DFT results

Calculations on GePbSi3C4Sn (space group P1, triclinic) with PBEsol yield a cell volume V of 144.5 Å³ and a number of atoms in the cell of 10. With HSE06, we obtain for Ru2BaBP (space group I4mm, tetragonal) a cell volume V of 186.3 Å³, a number of atoms in the cell of 10 and a volume per atom of 18.63 Å³. With r2SCAN, we obtain for SnScBa2O6 (space group P4/mmm, tetragonal) a cell volume V of 143.7 Å³ and a number of atoms in the cell of 10. Calculations on V4Ti5C6 (space group C2/m, monoclinic) with r2SCAN yield a cell volume V of 995.4 Å³ and a number of formula units Z of 6. With r2SCAN, we obtain for Be6ZnMgO8 (space group I-4m2, tetragonal) a cell volume V of 506.9 Å³ and a number of atoms in the cell of 64. Calculations on Sn2Pb3BeTe6 (space group C2/m, monoclinic) with r2SCAN yield a cell volume V of 769.5 Å³ and a number of formula units Z of 2. With r2SCAN, we obtain for Th3O4TeSe (space group I4mm, tetragonal) a cell volume V (18 atoms) of 342.0 Å³ and a volume per atom of 19.00 Å³. Calculations on GeSb2 (space group P-3m1, trigonal) with r²SCAN+rVV10 yield a cell volume V of 158.3 Å³ and a number of atoms in the cell of 6. Calculations on ZnInAl (space group P4mm) with PBE yield a cell volume V of 63.22 Å³, a number of formula units Z of 1 and a volume per atom of 21.07 Å³. Calculations on Mo2NiLi7O10 (space group P-1, triclinic) with r2SCAN yield a cell volume V (20 atoms) of 177.0 Å³. With r2SCAN, we obtain for AuIn4Sb5 (space group Imm2, orthorhombic) a cell volume V (Z = 2) of 679.0 Å³. Calculations on Sn3ZrS8 (space group R-3m, rhombohedral) with PET-OMat-S (machine-learned potential) yield a cell volume V (hexagonal axes) of 876.5 Å³ and a number of atoms in the cell of 36. With MACE-MPA-0 (machine-learned potential), we obtain for CdSn2CaO4 (space group Pm, monoclinic) a cell volume V of 149.4 Å³ and a number of formula units Z of 1. With LDA, we obtain for Zn2Cd2SeTe3 (space group P-4m2, tetragonal) a cell volume V of 226.6 Å³, a number of formula units Z of 1 and a volume per atom of 28.33 Å³. With r2SCAN, we obtain for Na2GeTeO6 (space group P-31c, trigonal) a cell volume V of 239.2 Å³ and a number of atoms in the cell of 20. With r2SCAN, we obtain for PtCoLa2O6 (space group P21/c, monoclinic) a cell volume V (Z = 2) of 251.1 Å³ and a volume per atom of 12.55 Å³. Calculations on rock salt SrO (space group Fm-3m, cubic) with PBE yield a cell volume V of 141.0 Å³, a number of atoms in the cell of 8 and a volume per atom of 17.63 Å³. With PBEsol, we obtain for TiZrHf2N4 (space group P2/m, monoclinic) a cell volume V of 88.15 Å³ and a number of atoms in the cell of 8. Calculations on ScSbO4 (space group Cmmm, orthorhombic) with r2SCAN yield a cell volume V of 142.3 Å³ and a number of formula units Z of 2. With PET-OMat-S (machine-learned potential), we obtain for CoFeNb10 (space group I4/mmm, tetragonal) a cell volume V (Z = 2) of 409.8 Å³ and a volume per atom of 17.08 Å³. Calculations on Ru3Nb2Ti (space group P4/mmm, tetragonal) with r²SCAN+SOC yield a cell volume V of 91.77 Å³, a number of formula units Z of 1 and a volume per atom of 15.29 Å³. With GFN1-xTB (tight binding), we obtain for NiCo3Si4 (space group R3, rhombohedral) a cell volume V (hexagonal axes) of 280.4 Å³, a number of atoms in the cell of 24 and a volume per atom of 11.68 Å³. Calculations on CdZnSeTe (space group Pmm2, orthorhombic) with PET-OMAD-S (machine-learned potential) yield a cell volume V (4 atoms) of 112.0 Å³. With revTPSS, we obtain for Ga4Pt (space group Im-3m, cubic) a cell volume V of 193.8 Å³, a number of formula units Z of 2 and a volume per atom of 19.38 Å³. Calculations on AlCuNiCo (space group F-43m, cubic) with EAM (force field) yield a cell volume V (Z = 4) of 199.5 Å³. Calculations on Zn3MgSe2Te2 (space group P3m1, trigonal) with PBEsol yield a cell volume V of 209.5 Å³ and a number of atoms in the cell of 8. Calculations on CoFeB2 (space group Pmc21, orthorhombic) with SevenNet-0 (machine-learned potential) yield a cell volume V of 62.55 Å³ and a number of formula units Z of 2. Calculations on ZrCrSc2S6 (space group R3, rhombohedral) with r2SCAN yield a cell volume V (hexagonal axes, 30 atoms) of 615.3 Å³ and a volume per atom of 20.51 Å³. Calculations on CuTi4 (space group I4/mmm, tetragonal) with HSE06 yield a cell volume V of 161.9 Å³ and a number of atoms in the cell of 10. Calculations on Ga4In3Cu4Ag4GdTeSe15 (space group P1, triclinic) with r²SCAN+rVV10 yield a cell volume V (Z = 1) of 786.2 Å³ and a volume per atom of 24.57 Å³. Calculations on HfS3 (space group P21/m, monoclinic) with PBE+D3(BJ) yield a cell volume V (Z = 2) of 158.7 Å³ and a volume per atom of 19.84 Å³. With PET-MAD-S 1.6 (machine-learned potential), we obtain for Al2In2PSb3 (space group P3m1, trigonal) a cell volume V of 237.9 Å³ and a number of atoms in the cell of 8.